Computed values

ScSiTe3 in R-3 / r2SCAN+rVV10 / rigidity modulus 18 GPa / elastic modulus (E) 43 GPa
Ho2Mo2C3 in C2/m / DFT (r2SCAN) / rigidity modulus 109 GPa / elastic modulus (E) 270 GPa / Poisson's ratio (μ) 0.23 / volumetric mass density 9.07 g/cm3 / inverse volume compressibility 166 GPa / A^U 0.31
HfTe5 in Cmcm / r2SCAN+rVV10 / rigidity modulus 12.8 GPa / elastic modulus (E) 32.9 GPa / Poisson's ratio (μ) 0.28 / volumetric mass density 6.72 g/cm3 / inverse volume compressibility 21.6 GPa / A^U 11 [expt.: density 6.858 g/cm³ (X-ray lattice constants)]
CrPd2Cu in P4/mmm / DFT (r2SCAN) / rigidity modulus 59.1 GPa / elastic modulus (E) 158 GPa / Poisson's ratio (μ) 0.33 / volumetric mass density 9.74 g/cm3 / inverse volume compressibility 159 GPa / A^U 1.4
B4C in Cm / DFT (r2SCAN) / rigidity modulus 212 GPa / elastic modulus (E) 495 GPa [expt.: B4C (R-3m): shear modulus 190 GPa (300 K), Young's modulus 440 GPa (ceramic, sintered)]
WMo3Se4S4 in P3m1 / r2SCAN+rVV10 / rigidity modulus 38.1 GPa / elastic modulus (E) 92.8 GPa / Poisson's ratio (μ) 0.22 / volumetric mass density 6.56 g/cm3 / inverse volume compressibility 39.8 GPa / A^U 4.9
La2NiPN in P2_1/m / DFT (r2SCAN) / rigidity modulus 44.1 GPa / elastic modulus (E) 115 GPa / Poisson's ratio (μ) 0.31 / volumetric mass density 6.49 g/cm3 / inverse volume compressibility 97.1 GPa / A^U 0.35
GdBi31O16Se32 in P4mm / r2SCAN+rVV10 / rigidity modulus 25 GPa / elastic modulus (E) 66 GPa
ThCr2Si2-type YIr2Si2 / DFT (r2SCAN) / rigidity modulus 115 GPa / elastic modulus (E) 287 GPa
Mg8Cd16Zn7MoSe32 in C2 / r2SCAN+rVV10 / rigidity modulus 17 GPa / elastic modulus (E) 45 GPa
Zn16NbSi15O48 in P1 / DFT (r2SCAN) / rigidity modulus 48 GPa / elastic modulus (E) 119 GPa
CuMn3(PO4)4 in Pm / r2SCAN+U / rigidity modulus 53.4 GPa / elastic modulus (E) 125 GPa / Poisson's ratio (μ) 0.17 / volumetric mass density 3.78 g/cm3 / inverse volume compressibility 63.9 GPa / A^U 0.48
Li2AcRhH8 in P-3m1 / DFT (r2SCAN) / rigidity modulus 37.1 GPa / elastic modulus (E) 89.9 GPa / Poisson's ratio (μ) 0.21 / volumetric mass density 4.91 g/cm3 / inverse volume compressibility 51.3 GPa / A^U 0.45
Pd12Cu6Ga in R-3 / DFT (r2SCAN) / rigidity modulus 47 GPa / elastic modulus (E) 130 GPa
SrZr3Sb4 in Fmmm / DFT (r2SCAN) / rigidity modulus 37 GPa / elastic modulus (E) 92 GPa
Ba3Zn2In2 in C2/m / DFT (r2SCAN) / rigidity modulus 11.4 GPa / elastic modulus (E) 29.7 GPa / Poisson's ratio (μ) 0.30 / volumetric mass density 5.19 g/cm3 / inverse volume compressibility 23.9 GPa / A^U 1.6
LiTlHPO3 in C2 / r2SCAN+rVV10 / rigidity modulus 11.2 GPa / elastic modulus (E) 29.8 GPa / Poisson's ratio (μ) 0.34 / volumetric mass density 5.12 g/cm3 / inverse volume compressibility 27.8 GPa / A^U 0.87 [expt.: density 4.91 g/cm³ (monoclinic, single crystal)]
V4O5(AsO4)2 in P1 / DFT (r2SCAN) / rigidity modulus 68.6 GPa / elastic modulus (E) 170 GPa / Poisson's ratio (μ) 0.24 / volumetric mass density 4.46 g/cm3 / inverse volume compressibility 107 GPa / A^U 0.37
SrCuSeF in P4/nmm / DFT (r2SCAN) / rigidity modulus 28.5 GPa / elastic modulus (E) 74.9 GPa / Poisson's ratio (μ) 0.31 / volumetric mass density 5.70 g/cm3 / inverse volume compressibility 65.9 GPa / A^U 0.50
La15Ni8O32 in Cm / DFT (r2SCAN) / rigidity modulus 71 GPa / elastic modulus (E) 183 GPa
AlTaN2 in P6_3/mmc / DFT (r2SCAN) / rigidity modulus 245 GPa / elastic modulus (E) 586 GPa
WO3 in Fd-3m / DFT (r2SCAN) / rigidity modulus 111 GPa / elastic modulus (E) 262 GPa
Ag4InBi in F-43m / DFT (r2SCAN) / rigidity modulus 19.8 GPa / elastic modulus (E) 54.6 GPa / Poisson's ratio (μ) 0.38 / volumetric mass density 10 g/cm3 / inverse volume compressibility 76.6 GPa / A^U 0.65
Ti3SnO8 in P2 / r2SCAN+rVV10 / rigidity modulus 93 GPa / elastic modulus (E) 246 GPa
chalcopyrite ZnSiAs2 / DFT (r2SCAN) / rigidity modulus 49 GPa / elastic modulus (E) 121 GPa
MgNi2O4 in C2/m / r2SCAN+U / rigidity modulus 66.4 GPa / elastic modulus (E) 177 GPa / Poisson's ratio (μ) 0.34 / volumetric mass density 4.91 g/cm3 / inverse volume compressibility 181 GPa / A^U 1.3
Au2SiTe4 in I-42m / r2SCAN+rVV10 / rigidity modulus 10.3 GPa / elastic modulus (E) 28.5 GPa / Poisson's ratio (μ) 0.38 / volumetric mass density 7.53 g/cm3 / inverse volume compressibility 38.0 GPa / A^U 1.1
KSc(C2O4)2·2H2O in P6_222 / r2SCAN+rVV10 / rigidity modulus 12.3 GPa / elastic modulus (E) 33.8 GPa / Poisson's ratio (μ) 0.38 / volumetric mass density 1.92 g/cm3 / inverse volume compressibility 46.1 GPa / A^U 0.26
Mn3TeO8 in P1 / r2SCAN+U / rigidity modulus 85.3 GPa / elastic modulus (E) 221 GPa / Poisson's ratio (μ) 0.30 / volumetric mass density 5.63 g/cm3 / inverse volume compressibility 176 GPa / A^U 0.78
Mg2In in P-62m / DFT (r2SCAN) / rigidity modulus 10.6 GPa / elastic modulus (E) 29.5 GPa / Poisson's ratio (μ) 0.39 / volumetric mass density 4.00 g/cm3 / inverse volume compressibility 45.6 GPa / A^U 0.23
NaNi(SO4)F in C2/c / r2SCAN+U / rigidity modulus 35 GPa / elastic modulus (E) 92 GPa
SrRhH5 in Pbcm / DFT (r2SCAN) / rigidity modulus 31.5 GPa / elastic modulus (E) 79.3 GPa / Poisson's ratio (μ) 0.26 / volumetric mass density 4.60 g/cm3 / inverse volume compressibility 55.0 GPa / A^U 0.12